| formula | symmetry | functional | remark | result |
|---|---|---|---|---|
| ZrNbO₄ (zirconium niobium oxide) | C2/c | DFT-r2SCAN | - | total spin moment 0.00 μB/formula unit |
| PtFe | Pm-3m | RPBE+SOC | not the ground state | total magnetic moment 3.41 μB per formula unit |
| Y₂Sc₃Si₄ (yttrium scandium silicide) | Pnma | DFT (LDA) | - | net moment per formula unit 0.00 μB |
| K₂PoI₆ | P4₂/m | r2SCAN+rVV10 | - | total magnetic moment 0.00 μB per formula unit |
| Bi₆CdTe₄ (bismuth cadmium telluride) | P3m1 | r2SCAN+rVV10 | - | total spin moment 0.00 μB/formula unit |
| Fe6GaTl | P4/mmm | rMS-RPBEl | another spin order may be lower | net magnetisation per formula unit 14.31 μB |
| Zr₅Ga₃B (zirconium gallium boride) | P6₃/mcm | DFT-r2SCAN | - | total magnetic moment 0.00 μB per formula unit |
| davidlloydite (Zn₃(AsO₄)₂·4H₂O) | - | DFT-HSE06 | - | total spin moment per formula unit 0.00 μB |
| Sr2UNiO6 | Fm-3m | LDA+U | another spin order may be lower | net magnetisation per formula unit 2.0 μB |
| Cu₂ZnSiTeSe₃ | Cm | DFT-r2SCAN | - | net magnetisation per formula unit 0.00 μB |
| CrAl₁₅Sb₁₂As₄ | R3m | r2SCAN+rVV10 | - | total magnetic moment 0.00 μB per formula unit |
| Pt₆AlSi₂ (platinum aluminum silicide) | P6̄2m | DFT-r2SCAN | - | total magnetic moment per formula unit 0.00 μB |
| barium manganese tantalate | P3̄m1 | r2SCAN+U | - | net magnetisation per formula unit 0.00 μB |
| GdPoI | Pmmn | r2SCAN+rVV10 | - | magnetic moment 0.00 μB/formula unit |
| Ti-V-Ru compound TiV₃Ru₄ | Im3̄m | DFT-PBEsol | another spin order may be lower | total magnetic moment 0.54 μB per formula unit |
| RbNaMnCl₄ (rubidium sodium manganese chloride) | P2₁/m | r2SCAN+U+rVV10 | - | magnetic moment 0.00 μB per formula unit |